First-principles data

Q: What does DFT-HSE06 give for N migration by the interstitial mechanism in TiO2 in P42/mnm (rutile, charge +3)?
A: The migration barrier (in all three dimensions) is 1.23 eV.